DFT results

| Formula | Symmetry | Theory | Result |
|---|---|---|---|
| K2CuGaF6 | C2/m | PBEsol+D3(BJ) | volume of the unit cell (Z = 2) 350.4 Å³ |
| rubidium cerium neptunium sulfide Rb₃CeNp₃S₈ | R3̄m | r2SCAN+rVV10 | unit-cell volume (hexagonal axes, Z = 3) 1352 Å³ |
| Cu₁₂Sb₄S₁₃ tetrahedrite | - | BLYP | unit cell volume 1218 Å³; number of atoms in the cell 58 |
| L12 Pt3Ag | Pm-3m | rev-vdW-DF2 | unit-cell volume 63.23 Å³; number of atoms in the cell 4 |
| Ni-Ag-Cu-In compound Ni₂AgCuIn₂ | P3m1 | LDA | conventional cell volume (Z = 1) 86.91 Å³; volume per atom 14.49 Å³ |
| vanadium gallium carbide V₂GaC | P6₃/mmc | LDA | unit cell volume 90.89 Å³; number of formula units Z 2 |
| Ta-W compound TaW₃ | Pm3̄m | optB86b-vdW | cell volume V (Z = 1) 67.09 Å³ |
| Si₃C | P4̄m2 | PBEsol | cell volume V (Z = 1) 58.43 Å³; volume per atom 14.61 Å³ |
| YSnSbO₆ | P3̄1m | PBEsol | cell volume 238.3 Å³; number of formula units Z 2 |
| zinc-blende tin monocarbide | - | CHGNet 0.3.0 (machine-learned potential) | unit cell volume 131.7 Å³; number of formula units Z 4 |
| CaFeSn | P4/nmm | r2SCAN | volume of the unit cell 142.0 Å³; number of atoms in the cell 6; volume per atom 23.67 Å³ |
| AgHg₂TlSe₂S₂ | Cm | HISS | conventional cell volume (Z = 2) 432.4 Å³ |